{"compound": "InS4TeTl", "space_group": "I-4", "method": "DFT-LDA", "remark": "doubtful: it includes the strain energy of another functional's geometry", "In2TeS4–Tl2TeS4 mixing energy (I4/m endmembers as reference) [meV per atom]": 1.220}